When trigonal Gd2PoS2 [P-3m1] is calculated with r2SCAN with spin–orbit coupling, the orbital moments (spins along a, Gd) is 0.022 μB.

When CrVO4-type VPO4 [Cmcm] (double counting: following, bands: r2scan, kelvin: 1200, wavelength: 633) is calculated with r2SCAN+DMFT at 1200 K with no U on the anions, the reflectance at 633 nm by DMFT is 9 %.

We ran r2SCAN with HSE06 band edges on F_O in rhombohedral RbDyO2 [R-3m] (at the defect's most favorable μ limit) and found that its formation energy with Fermi level in mid gap is 0.01 eV.

When monoclinic Zn3AgAl2 [Pm] is calculated with DFT (PBEsol), the density is 6.416 g/cm³, the mean distance to the nearest neighbour is 2.609 Å, the mean distance from Ag to its 12 nearest neighbours is 2.808 Å and the mean distance from Zn to its 12 nearest neighbours is 2.806 Å.

When monoclinic Sc2PdGa2 [C2/m] is calculated with DFT (r2SCAN), the colour CIELAB (L*) is 76, the colour CIELAB (a*) is 1, the colour CIELAB (b*) is 8 and the colour CIELAB (C*) is 8.

We ran DFT (r2SCAN) on monoclinic KLa(NH2)4 [C2/c] and found that its electrons per atom (filled shells, K 3p) is 6.0, its band centre from the valence band top (filled shells, K 3p) is -12.74 eV, its electrons per atom (filled shells, La 5d) is 1.2, its band centre from the valence band top (filled shells, La 5d) is -2.22 eV, its electrons per atom (filled shells, La 4f) is 0.2 and its band centre from the valence band top (filled shells, La 4f) is -1.22 eV.

When zinc-blende CdS [F-43m] is calculated with DFT (r2SCAN), the share of the positive part of the expansion at 300 K that modes with a negative Grüneisen parameter cancel, by r2SCAN is 49 % and the mean linear thermal expansion at 300 K in the full quasi-harmonic approximation by r2SCAN is 4.2 10⁻⁶/K. In the lab, CdS (P63mc) shows a linear thermal expansion coefficient of 4.2 10⁻⁶/K (300 to 343 K).

We ran r2SCAN+U on tetragonal RbTl2Ni2F7 [I4/mmm] and found that its field gradient Vzz (Rb) is 0.133 ×10²¹ V/m², its field gradient's asymmetry (Rb) is 0.00, its quadrupole coupling size (Rb) is 0.430 MHz, its highest NQR line (Rb) is 0.215 MHz, its field gradient Vzz (Tl) is 2.26 ×10²¹ V/m² and its field gradient's asymmetry (Tl) is 0.00.

We ran DFT (r2SCAN) on tetragonal La2Pt3AuSn4 [P-4m2] and found that its width of hyperbolic range is 0.00 eV and its mean interband ε2 from 800 to 2500 nm is 25.

We ran EAM (force field) on orthorhombic Ti2Au3 [Cmcm] and found that its shear modulus (Hill average) is 26.83 GPa, its Young's modulus (Hill average) is 75.41 GPa, its Poisson's ratio (Hill average) is 0.405, its longitudinal speed of sound in a polycrystal is 3.627 km/s, its transverse speed of sound in a polycrystal is 1.447 km/s and its elastic Debye temperature is 186.9 K.

We ran hybrid DFT (HSE06) on Ir_Co (site 1 of 3) in monoclinic RuCo5Al6 [C2/m] (site fraction 1/15) and found that its density of states within about 0.4 eV of the Fermi level is 0.133 states/eV per atom.

When BaLaON [R3m] is calculated with DFT (r2SCAN), the gap slope with pressure is -49.8 meV/GPa, the computed gap slope with log volume is 4.66 eV, the computed least direct gap slope with log volume is 4.66 eV and the hydrostatic bulk modulus is 93.6 GPa.

We ran r2SCAN+rVV10 on Ag2InCl5 [Cm] and found that its electron mass (at 6° from the normal to the bc plane) is 0.42 m_e and its electron mass (across that direction) is 0.46 m_e.

When monoclinic Rb3PaU2S6 [C2/m] is calculated with r2SCAN+rVV10, the mean Bader basin volume (Rb) is 27.1 Å³, the mean Bader basin volume (Pa) is 21.2 Å³, the mean Bader basin volume (U) is 21.8 Å³ and the mean Bader basin volume (S) is 30.9 Å³.

We ran r2SCAN with spin–orbit coupling on holes in rhombohedral Zn3GaB6PO12 [R3m] and found that its Seebeck coefficient at 300 K (doping 1e+18 per cm³) is 782 μV/K, its Seebeck coefficient at 300 K (doping 1e+19 per cm³) is 584 μV/K, its Seebeck coefficient at 300 K (doping 1e+20 per cm³) is 385 μV/K and its Seebeck coefficient at 300 K (doping 1e+21 per cm³) is 184 μV/K.

When rhombohedral Mg2MnSnO6 [R3] is calculated with hybrid DFT (HSE06), the sizes of the largest moments within atomic spheres (Mn) is 2.68 μB.